First-principles data

formula	space group	case	theory	remark	result
Ba3SrO4	Cmmm	interstitial Sr	HSE	further charges may be stable	(2+/1+) defect level above the top of the valence band 3.40 eV; (2+/1+) defect level below the bottom of the conduction band 0.00 eV; (1+/0) defect level above the top of the valence band 3.40 eV; (1+/0) defect level below the bottom of the conduction band 0.00 eV
zinc-blende boron arsenide	-	vacancy–C defect pair (VAs–CAs)	r²SCAN	C_As–v_As(-1) can rearrange into a lower defect; C_As–v_As(-2) can rearrange into a lower defect; at or just beyond a band edge in HSE06	(1−/2−) defect level above the top of the valence band 1.53 eV